* Cu2HgIn2Se3S2 (Cm): SCAN (remark: doubtful: it includes the strain energy of another functional's geometry) enthalpy of formation -0.49 eV/atom
* Sr<sub>2</sub>In<sub>2</sub>Bi<sub>2</sub>P (C2/m): r2SCAN+rVV10 C11 86.9 GPa, C12 10.8 GPa, C13 22.3 GPa, C22 71.4 GPa, C23 28.6 GPa, C33 62.7 GPa
* MgHgO<sub>2</sub> (C2/c), (001) surface plane, O-terminated, with MgHg beneath: DFT (r2SCAN) specific surface energy 0.43 J m⁻²
* AlTa<sub>4</sub>Te<sub>8</sub> (F-43m), (100) surface plane: DFT (r2SCAN) surface ionisation energy 4.71 eV
* gallia, manganese interstitial migration, β-phase, 3+ charge state, unpaired electrons: 4: hybrid DFT (HSE06) (remark: this method missed its lab check) migration barrier along [0 1 0] 0.57 eV
* MgMoB4 (Immm): DFT (r2SCAN) unscreened Drude plasma energy 3.99 eV, minimum unscreened plasma energy over polarizations 2.74 eV, −ε′/ε″ (633 nm) 0.11, α<sub>s</sub> (opaque sample) 46 %, VLT (10 nm film) 42 %, width of the hyperbolic frequency range 0.00 eV
* LiBa<sub>2</sub>ReN<sub>4</sub> (P2<sub>1</sub>/m), hydrogen interstitial defect, in the growth that favours it most: r2SCAN with HSE06 band edges (remark: further charges may be stable) energy of formation for net charge +1 with the electron chemical potential at the VBM -0.95 eV, energy of formation for net charge -1 with the electron chemical potential at the VBM 3.64 eV
* CaGe2 (P63mc), (10-11) surface, ending in half a plane of Ca over Ge: DFT (r2SCAN) workfunction 3.62 eV